{"compound": "Ni₂RhPtSi₂", "space_group": "P4mm", "method": "r2SCAN", "formation energy from the elements [eV/atom]": -0.70}
{"compound": "CuBSeS", "space_group": "Cc", "method": "r2SCAN", "remark": "signs depend on the cell's orientation", "Pockels coefficient r51 [pm/V]": 0.77, "Pockels coefficient r42 [pm/V]": -0.73, "Pockels coefficient r11 [pm/V]": -0.46, "Pockels coefficient r23 [pm/V]": -0.30, "Pockels coefficient r13 [pm/V]": 0.30, "Pockels coefficient r62 [pm/V]": 0.17}
{"compound": "V12MoAl3", "space_group": "Pmmm", "method": "r2SCAN", "density of states at the Fermi level [per eV per atom]": 1.17}
{"compound": "Ba₃ZnPtO₆", "space_group": "R-3c", "system": "platinum vacancy", "method": "r²SCAN with HSE06 band edges", "remark": "further charges may be stable", "PL FWHM (300 K, electron capture, initial charge -3) [eV]": 0.58}